First-principles data

With derived from perturbation theory for the dielectric response (r2SCAN), we obtain for TaRhO4 [P-42_1m] a highest principal index of refraction of 2.80 and a largest principal value of Z*(Ta) of 8.60 e.